MACE-MPA-0 (machine-learned potential) run on zircon-type hafnium silicate finished: unit cell volume = 264.1 Å³, number of atoms in the cell = 24
r2SCAN run on ZrGe₃ [Cmcm] finished: volume of the unit cell = 293.8 Å³, number of atoms in the cell = 16
HSE06+D3 run on alpha-beryllium oxide finished: unit-cell volume (4 atoms) = 26.64 Å³, volume per atom = 6.660 Å³
r2SCAN run on nitratine (sodium nitrate) finished: unit cell volume (hexagonal axes, Z = 6) = 365.7 Å³, volume per atom = 12.19 Å³
r2SCAN run on Sr2Ag2ZrS5 [C2/m] finished: unit-cell volume = 451.0 Å³, number of atoms in the cell = 20, volume per atom = 22.55 Å³
MACE-MPA-0+D3(BJ) (machine-learned potential) run on CdS [Cm] finished: volume of the unit cell (24 atoms) = 607.8 Å³
PET-OMat-S (machine-learned potential) run on Sc2YGaN4 [C2/m] finished: unit cell volume (Z = 2) = 192.4 Å³
LDA run on zinc-blende SiGe [F-43m] finished: unit cell volume = 168.8 Å³, number of formula units Z = 4, volume per atom = 21.10 Å³
Stillinger-Weber (force field) run on Zn₃CdSe₄ [Amm2] finished: cell volume (16 atoms) = 422.2 Å³, volume per atom = 26.38 Å³
PBE run on Li₃TaS₄ [Pmn2₁] finished: conventional cell volume (Z = 2) = 354.9 Å³
PBEsol run on Ti₁₃Rh₄Pt₁₅N₆ [Pm-3m] finished: cell volume V = 497.8 Å³, number of formula units Z = 1
r²SCAN+D3(BJ) run on AlInN₂ [P-4m2] finished: conventional cell volume = 50.67 Å³, number of formula units Z = 1